Calculated properties

Ba4Pt2ZnCuSb4 in Imm2, -2% uniaxial strain along [001]
functional: r2SCAN
longest Sb bond length in the first coordination shell: 2.707 angstrom
average strain perpendicular to the loading direction: 0.610 %